## CdMn7O12 [Im-3]
r2SCAN meta-GGA results
density: 5.75 g/cm³
energy above competing phases: 21 meV/atom
cohesive energy: 4.87 eV/atom
states at Fermi level: 0.13 per eV per atom

## ZrNbS6 [Pm]
r2SCAN+D4 results
density: 3.87 g/cm³
energy above competing phases: 26 meV/atom

## I1 Ir1 Te1 [F4̄3m]
r2SCAN+rVV10 results
density: 8.42 g/cm³
energy above competing phases: 37 meV/atom
cohesive energy: 4.07 eV/atom

## AgIO3 [P21/c]
r2SCAN meta-GGA results
density: 5.92 g/cm³
cohesive energy: 2.84 eV/atom
lab value: AgIO3 (orthorhombic, Pca21): density 5.89 g/cm³

## Rb2NaAlSb2 [Ibam]
r2SCAN+rVV10 results
density: 3.78 g/cm³
energy above competing phases: -64 meV/atom
cohesive energy: 2.63 eV/atom

## Al2 As1 P1 [P4̄m2]
DFT (PBEsol) results
density: 3.065 g/cm³
mean distance to the nearest neighbour: 2.400 Å
mean distance from P to its 4 nearest neighbours: 2.386 Å
mean distance from As to its 4 nearest neighbours: 2.442 Å

## TbAgSe2 [P212121]
r2SCAN meta-GGA results
density: 7.05 g/cm³
energy above competing phases: 11 meV/atom
lab value: TbAgSe2 (tetragonal, AgYbS2 type, I41md): density 7.17 g/cm³ (X-ray)

## As1 Ge1 Sb3 Te4 [Cm]
r2SCAN+D4 results
density: 6.26 g/cm³

## B12 H12 Sr1 [P31c]
r2SCAN meta-GGA results
density: 1.55 g/cm³
energy above competing phases: -150 meV/atom
cohesive energy: 4.55 eV/atom

## C2 N2 S1 [Fmm2]
r2SCAN+D4 results
density: 1.39 g/cm³
energy above competing phases: 674 meV/atom

## Cu2 Zn4 Zr3 [I4₁/amd]
r2SCAN meta-GGA results
density: 7.59 g/cm³
energy above competing phases: 16 meV/atom
cohesive energy: 3.71 eV/atom
states at Fermi level: 0.41 per eV per atom

## CoF3 [I4/mmm]
r2SCAN+U results
density: 3.77 g/cm³
energy above competing phases: 17 meV/atom
lab value: CoF3 (hexagonal, R-3c): density 3.88 g/cm³

## Ge4 Ho4 In1 Ni2 [C2/m]
DFT (PBE) results
density: 9.01 g/cm³
energy above competing phases: -17 meV/atom
states at Fermi level: 0.31 per eV per atom

## F1 O5 Sb1 Te1 [Imma]
r2SCAN meta-GGA results
density: 4.39 g/cm³
energy above competing phases: 44 meV/atom
cohesive energy: 3.77 eV/atom

## C4 Mo1 Sc2 Ta1 [P2/m]
r2SCAN meta-GGA results
density: 7.56 g/cm³
cohesive energy: 7.14 eV/atom
states at Fermi level: 0.307 per eV per atom

## Ba1 Hf2 O6 Sr1 [Cmcm]
r2SCAN meta-GGA results
density: 7.95 g/cm³
energy above competing phases: 14 meV/atom
cohesive energy: 7.00 eV/atom

## GdRu6SnB2 [P4/mmm]
DFT (PBE) results
density: 10.32 g/cm³
energy above competing phases: 157 meV/atom
cohesive energy: 6.14 eV/atom
states at Fermi level: 1.04 per eV per atom

## Ag1 B1 Ge1 Se4 [Pc]
r2SCAN+rVV10 results
density: 5.34 g/cm³
cohesive energy: 3.68 eV/atom

## Lu3BC3 [Cmcm]
r2SCAN meta-GGA results
density: 9.81 g/cm³
energy above competing phases: -43 meV/atom
cohesive energy: 6.64 eV/atom
states at Fermi level: 0.11 per eV per atom

## orthorhombic LaTaO₄
r2SCAN meta-GGA results
density: 7.76 g/cm³
energy above competing phases: -49 meV/atom
cohesive energy: 7.39 eV/atom

## Li2Ni2Tc2O7 [C2/m]
r2SCAN+U results
density: 5.68 g/cm³
energy above competing phases: 63 meV/atom

## O3 Ti2 Zr1 [P6̄2m]
r2SCAN+rVV10 results
density: 5.97 g/cm³
energy above competing phases: 51 meV/atom
cohesive energy: 6.92 eV/atom
states at Fermi level: 0.07 per eV per atom

## As1 Sb3 Zr5 [P6₃/mcm]
r2SCAN meta-GGA results
density: 7.76 g/cm³
cohesive energy: 5.27 eV/atom
states at Fermi level: 0.64 per eV per atom

## Br2 H6 N2 Ni1 [Imm2]
r2SCAN+rVV10 results
density: 3.42 g/cm³
energy above competing phases: 18 meV/atom
cohesive energy: 3.40 eV/atom